{"formula": "GaPd2MgSr", "sg": "I-4m2, tetragonal", "xc": "DFT (r2SCAN)", "formation energy relative to the convex hull [meV atom⁻¹]": 65, "atomisation energy per atom [eV atom⁻¹]": 3.56, "density of states at the Fermi energy [per eV per atom]": 0.43, "unenhanced Sommerfeld coefficient γ [mJ/(mol K²)]": 5.10, "theoretical density [g/cm³]": 6.27}
{"formula": "Ga4Pt7La3", "sg": "C2/m, monoclinic", "xc": "DFT (r2SCAN)", "formation energy relative to the convex hull [meV atom⁻¹]": 26, "atomisation energy per atom [eV atom⁻¹]": 5.54, "density of states at the Fermi energy [per eV per atom]": 0.38, "unenhanced Sommerfeld coefficient γ [mJ/(mol K²)]": 12.3, "theoretical density [g/cm³]": 12.68, "formation energy E_f calculated with spin–orbit coupling (SOC) [eV atom⁻¹]": -1.021}
{"formula": "hcp palladium (Pd)", "lab value": "Pd (Fm-3m): cohesive energy 90.1 kcal/mol (298 K), Sommerfeld coefficient 9.4 mJ/(mol K²); Pd (cubic, Fm-3m): density 12.02 g/cm³ (293 K)", "xc": "DFT (r2SCAN)", "formation energy relative to the convex hull [meV atom⁻¹]": 33, "atomisation energy per atom [eV atom⁻¹]": 4.07, "density of states at the Fermi energy [per eV per atom]": 1.37, "unenhanced Sommerfeld coefficient γ [mJ/(mol K²)]": 3.22, "theoretical density [g/cm³]": 11.75}
{"formula": "MnCuGa", "sg": "P63/mmc", "xc": "DFT (r2SCAN)", "formation energy relative to the convex hull [meV atom⁻¹]": 0.0, "atomisation energy per atom [eV atom⁻¹]": 3.51, "density of states at the Fermi energy [per eV per atom]": 0.28, "unenhanced Sommerfeld coefficient γ [mJ/(mol K²)]": 1.98, "theoretical density [g/cm³]": 7.57}
{"formula": "CoSi", "sg": "C2/m", "lab value": "CoSi (P213): Sommerfeld coefficient 1.3 mJ/(mol K²), density 6.58 g/cm³", "xc": "DFT (r2SCAN)", "formation energy relative to the convex hull [meV atom⁻¹]": 90, "atomisation energy per atom [eV atom⁻¹]": 5.09, "density of states at the Fermi energy [per eV per atom]": 0.36, "unenhanced Sommerfeld coefficient γ [mJ/(mol K²)]": 1.70, "theoretical density [g/cm³]": 6.82}
{"formula": "lanthanum dialuminide (LaAl2)", "sg": "P6_3/mmc, hexagonal", "lab value": "LaAl2 (Fd-3m): density 4.74 g/cm³ (X-ray density); LaAl2 (cubic Laves, Fd-3m): Sommerfeld coefficient 11.01 mJ/(mol K²) (specific heat)", "xc": "DFT (r2SCAN)", "formation energy relative to the convex hull [meV atom⁻¹]": 21, "atomisation energy per atom [eV atom⁻¹]": 4.22, "density of states at the Fermi energy [per eV per atom]": 0.74, "unenhanced Sommerfeld coefficient γ [mJ/(mol K²)]": 5.22, "theoretical density [g/cm³]": 4.74}
{"formula": "SnPtPdSr", "sg": "R3m, rhombohedral", "xc": "DFT (r2SCAN)", "formation energy relative to the convex hull [meV atom⁻¹]": 42, "atomisation energy per atom [eV atom⁻¹]": 4.49, "density of states at the Fermi energy [per eV per atom]": 0.46, "unenhanced Sommerfeld coefficient γ [mJ/(mol K²)]": 4.28, "theoretical density [g/cm³]": 8.78, "formation energy E_f calculated with spin–orbit coupling (SOC) [eV atom⁻¹]": -0.760}
{"formula": "In2AgMg6", "sg": "P-62m, hexagonal", "xc": "DFT (r2SCAN)", "formation energy relative to the convex hull [meV atom⁻¹]": 0.0, "atomisation energy per atom [eV atom⁻¹]": 2.14, "density of states at the Fermi energy [per eV per atom]": 0.35, "unenhanced Sommerfeld coefficient γ [mJ/(mol K²)]": 7.38, "theoretical density [g/cm³]": 4.13}
{"formula": "Ir3Ni5", "sg": "Cmmm, orthorhombic", "xc": "DFT (r2SCAN)", "formation energy relative to the convex hull [meV atom⁻¹]": 67, "atomisation energy per atom [eV atom⁻¹]": 5.53, "density of states at the Fermi energy [per eV per atom]": 1.30, "unenhanced Sommerfeld coefficient γ [mJ/(mol K²)]": 24.48, "theoretical density [g/cm³]": 15.05, "formation energy E_f calculated with spin–orbit coupling (SOC) [eV atom⁻¹]": 0.037}
{"formula": "Pt2RhMg3", "sg": "P-3m1, trigonal", "xc": "DFT (r2SCAN)", "formation energy relative to the convex hull [meV atom⁻¹]": 0.0, "atomisation energy per atom [eV atom⁻¹]": 4.45, "density of states at the Fermi energy [per eV per atom]": 0.17, "unenhanced Sommerfeld coefficient γ [mJ/(mol K²)]": 2.40, "theoretical density [g/cm³]": 10.38, "formation energy E_f calculated with spin–orbit coupling (SOC) [eV atom⁻¹]": -0.772}
{"formula": "YbSe4Cl6", "sg": "P-1, triclinic", "xc": "r²SCAN+rVV10", "formation energy relative to the convex hull [meV atom⁻¹]": 96, "atomisation energy per atom [eV atom⁻¹]": 2.86, "density of states at the Fermi energy [per eV per atom]": 0.46, "unenhanced Sommerfeld coefficient γ [mJ/(mol K²)]": 12.0, "theoretical density [g/cm³]": 3.79, "formation energy E_f calculated with spin–orbit coupling (SOC) [eV atom⁻¹]": -0.970}
{"formula": "AlTa4Si", "sg": "I422, tetragonal", "xc": "DFT (r2SCAN)", "formation energy relative to the convex hull [meV atom⁻¹]": 45, "atomisation energy per atom [eV atom⁻¹]": 7.10, "density of states at the Fermi energy [per eV per atom]": 0.57, "unenhanced Sommerfeld coefficient γ [mJ/(mol K²)]": 8.10, "theoretical density [g/cm³]": 13.05, "formation energy E_f calculated with spin–orbit coupling (SOC) [eV atom⁻¹]": -0.441}
{"formula": "Th2Ge", "sg": "I4/mcm, tetragonal", "xc": "DFT (r2SCAN)", "formation energy relative to the convex hull [meV atom⁻¹]": 0.0, "atomisation energy per atom [eV atom⁻¹]": 5.89, "density of states at the Fermi energy [per eV per atom]": 0.60, "unenhanced Sommerfeld coefficient γ [mJ/(mol K²)]": 4.20, "theoretical density [g/cm³]": 10.62, "formation energy E_f calculated with spin–orbit coupling (SOC) [eV atom⁻¹]": -0.644}
{"formula": "IrFeMnTa", "sg": "F-43m, cubic", "xc": "DFT (r2SCAN)", "formation energy relative to the convex hull [meV atom⁻¹]": 23, "atomisation energy per atom [eV atom⁻¹]": 6.10, "density of states at the Fermi energy [per eV per atom]": 0.30, "unenhanced Sommerfeld coefficient γ [mJ/(mol K²)]": 2.80, "theoretical density [g/cm³]": 14.11, "formation energy E_f calculated with spin–orbit coupling (SOC) [eV atom⁻¹]": -0.362}
{"formula": "Sn2ZnNa4Rb2", "sg": "C2/m, monoclinic", "xc": "DFT (r2SCAN)", "formation energy relative to the convex hull [meV atom⁻¹]": 77, "atomisation energy per atom [eV atom⁻¹]": 1.67, "density of states at the Fermi energy [per eV per atom]": 0.08, "unenhanced Sommerfeld coefficient γ [mJ/(mol K²)]": 1.62, "theoretical density [g/cm³]": 3.02, "formation energy E_f calculated with spin–orbit coupling (SOC) [eV atom⁻¹]": -0.142}
{"formula": "Ti2Se3", "sg": "P2_1/m, monoclinic", "xc": "DFT (r2SCAN)", "formation energy relative to the convex hull [meV atom⁻¹]": 0.0, "atomisation energy per atom [eV atom⁻¹]": 4.75, "density of states at the Fermi energy [per eV per atom]": 0.40, "unenhanced Sommerfeld coefficient γ [mJ/(mol K²)]": 4.65, "theoretical density [g/cm³]": 5.30}
{"formula": "Co3Sc2", "sg": "Immm, orthorhombic", "xc": "DFT (r2SCAN)", "formation energy relative to the convex hull [meV atom⁻¹]": 66, "atomisation energy per atom [eV atom⁻¹]": 4.66, "density of states at the Fermi energy [per eV per atom]": 0.61, "unenhanced Sommerfeld coefficient γ [mJ/(mol K²)]": 7.20, "theoretical density [g/cm³]": 5.77}
{"formula": "Pu2Ce3O9", "sg": "I-4m2, tetragonal", "xc": "r²SCAN+U", "formation energy relative to the convex hull [meV atom⁻¹]": 76, "density of states at the Fermi energy [per eV per atom]": 0.46, "unenhanced Sommerfeld coefficient γ [mJ/(mol K²)]": 15.1, "theoretical density [g/cm³]": 8.53, "density of states at the Fermi energy including spin-orbit interaction [per eV per atom]": 0.51}
{"formula": "Pd8As2S", "sg": "C2/m, monoclinic", "xc": "DFT (r2SCAN)", "formation energy relative to the convex hull [meV atom⁻¹]": 72, "atomisation energy per atom [eV atom⁻¹]": 4.06, "density of states at the Fermi energy [per eV per atom]": 0.50, "unenhanced Sommerfeld coefficient γ [mJ/(mol K²)]": 12.9, "theoretical density [g/cm³]": 10.18}
{"formula": "SnCoZr", "sg": "Pnma, orthorhombic", "xc": "DFT (r2SCAN)", "formation energy relative to the convex hull [meV atom⁻¹]": 85, "atomisation energy per atom [eV atom⁻¹]": 4.94, "density of states at the Fermi energy [per eV per atom]": 0.54, "unenhanced Sommerfeld coefficient γ [mJ/(mol K²)]": 3.81, "theoretical density [g/cm³]": 8.35, "formation energy E_f calculated with spin–orbit coupling (SOC) [eV atom⁻¹]": -0.378}
{"formula": "Eu4Cs3Cl12", "sg": "Im-3, cubic", "xc": "r²SCAN+rVV10", "formation energy relative to the convex hull [meV atom⁻¹]": 9, "atomisation energy per atom [eV atom⁻¹]": 4.10, "density of states at the Fermi energy [per eV per atom]": 0.89, "unenhanced Sommerfeld coefficient γ [mJ/(mol K²)]": 39.9, "theoretical density [g/cm³]": 3.52}
{"formula": "ZnAu2Y4", "sg": "R-3m, rhombohedral", "xc": "DFT (r2SCAN)", "formation energy relative to the convex hull [meV atom⁻¹]": 91, "atomisation energy per atom [eV atom⁻¹]": 4.14, "density of states at the Fermi energy [per eV per atom]": 0.58, "unenhanced Sommerfeld coefficient γ [mJ/(mol K²)]": 9.59, "theoretical density [g/cm³]": 7.62, "formation energy E_f calculated with spin–orbit coupling (SOC) [eV atom⁻¹]": -0.630}
{"formula": "Co6Ga5Ge", "sg": "Cmmm", "xc": "DFT (r2SCAN)", "formation energy relative to the convex hull [meV atom⁻¹]": 24, "atomisation energy per atom [eV atom⁻¹]": 4.02, "density of states at the Fermi energy [per eV per atom]": 0.26, "unenhanced Sommerfeld coefficient γ [mJ/(mol K²)]": 7.4, "theoretical density [g/cm³]": 9.17}
{"formula": "GaPdRhHf", "sg": "I-4m2, tetragonal", "xc": "DFT (r2SCAN)", "formation energy relative to the convex hull [meV atom⁻¹]": 38, "atomisation energy per atom [eV atom⁻¹]": 5.53, "density of states at the Fermi energy [per eV per atom]": 0.13, "unenhanced Sommerfeld coefficient γ [mJ/(mol K²)]": 1.28, "theoretical density [g/cm³]": 12.16, "formation energy E_f calculated with spin–orbit coupling (SOC) [eV atom⁻¹]": -0.848}